formula, space group, functional, remark, spin moment of Cu [μB]
BaTm2CuO5, Pnma, r2SCAN0, 4f moments left out, 0.75